First-principles data

Q: What does r2SCAN give for HoTi2Al (space group Pbcm, No. 57)?
A: The unit cell volume (Z = 16) is 1293 Å³.

Task: estimate the PET-OMat-S (machine-learned potential) result for ZnGa2O4 (space group Imma).
Answer: unit cell volume (Z = 4) 300.8 Å³

Task: estimate the LDA result for MgCN2 (space group R-3m).
Answer: unit-cell volume (hexagonal axes, 12 atoms) 125.3 Å³

Q: What does MACE-MPA-0 (machine-learned potential) give for CaMgAg2Au3 (space group C2, No. 5)?
A: The volume of the conventional unit cell is 282.4 Å³ and the number of atoms in the cell is 14.

Task: estimate the r2SCAN+rVV10 result for germanium(II) oxide (space group P6_3mc, No. 186).
Answer: unit cell volume (Z = 4) 126.2 Å³

Task: estimate the r2SCAN result for α-PbO2-type stannic oxide.
Answer: unit cell volume 143.1 Å³ and number of formula units Z 4

Q: What does HSEsol give for CsLiMg2Bi2 (space group Pmm2)?
A: The cell volume V is 376.4 Å³, the number of atoms in the cell is 12 and the volume per atom is 31.37 Å³.

Task: estimate the PBEsol result for TiMoAl4 (space group C2/m).
Answer: unit cell volume 364.3 Å³ and number of formula units Z 4

Task: estimate the CHGNet 0.3.0 (machine-learned potential) result for MnFe3Ni4 (space group P2/m, No. 10).
Answer: unit cell volume 90.10 Å³, number of formula units Z 1 and volume per atom 11.26 Å³

Q: What does r2SCAN give for La3TaAs5 (space group P63/mcm)?
A: The unit cell volume (18 atoms) is 422.1 Å³ and the volume per atom is 23.45 Å³.

Q: What does PBEsol give for K2NaBi (space group F-43m)?
A: The unit-cell volume (Z = 4) is 549.4 Å³.

Q: What does HSEsol give for CaLuSi2 (space group Amm2, No. 38)?
A: The cell volume V (8 atoms) is 169.0 Å³ and the volume per atom is 21.13 Å³.

Task: estimate the LDA result for ordered AlP0.5As0.5 (space group R3m, No. 160).
Answer: unit cell volume (hexagonal axes, 12 atoms) 257.2 Å³ and volume per atom 21.43 Å³

Q: What does PBE+D3(BJ) give for GaB3N2P2 (space group Cm, No. 8)?
A: The cell volume V (Z = 4) is 350.8 Å³ and the volume per atom is 10.96 Å³.

Task: estimate the PBEsol result for ordered NiGe0.5Si0.5 (space group Pmn2_1, No. 31).
Answer: cell volume V 99.73 Å³ and number of atoms in the cell 8

Q: What does PET-OMat-S (machine-learned potential) give for LaRu3B2 (space group P6/mmm, No. 191)?
A: The unit-cell volume is 82.19 Å³ and the number of atoms in the cell is 6.